Zr2Ge2SbTe (P4/nmm) / r2SCAN meta-GGA / total spin moment 0.00 μB per formula unit
IrCoZn2 (P4/mmm) / r2SCAN+SOC (remark: another spin order may be lower) / magnetic moment per formula unit 1.41 μB
YSc6NI12 (R-3, no. 148) / r2SCAN+rVV10 / total magnetic moment 0.00 μB per formula unit
La3SnSe3 (C2, no. 5) / r2SCAN meta-GGA / total spin moment 0.00 μB/formula unit
BaPt (Fm-3m, no. 225) / r2SCAN meta-GGA / magnetic moment 0.00 μB per formula unit
FeWO4Cl (P4/nmm, no. 129) / r2SCAN+rVV10 / net moment 0.00 μB/formula unit
BaHgSe (P63/mmc, no. 194) / r2SCAN+rVV10 / total moment μ_tot 0.00 μB per formula unit
MnPd3Al4 (P4/mmm, no. 123) / r2SCAN+SOC (remark: other calculations of this phase find no net moment) / magnetic moment per formula unit 2.82 μB
Fe6AlGe2 (P-62m, no. 189) / rMGGAC (remark: another spin order may be lower) / magnetic moment per formula unit 14.55 μB
SmSc2O4Cl (P4/mmm, no. 123) / SOGGA (remark: another spin order may be lower) / M_tot per f.u. 5.00 μB
spinel CdCr2O4 (Fd-3m, no. 227) / revPBE+D3 (remark: in its own antiferromagnetic order) / magnetic moment 0.00 μB/formula unit
MgMn3Se3Te (P3m1, no. 156) / DFT-LDA (remark: not the ground state) / net magnetic moment 14.66 μB/formula unit